Simulation summary

Ge5O(AsO4)6 (#167) by r2SCAN+rVV10 => CB to CB+1 separation ΔE at the CBM k-point 0.61 eV, closest approach in energy of the top valence band to the next lower band around the VBM 0.00 eV, effective hole mass mh* along the direction of smallest mass 6.04 m0, splitting between the spin-up and spin-down valence band maxima 0.00 eV, VB1–VB2 splitting at the VBM 0.00 eV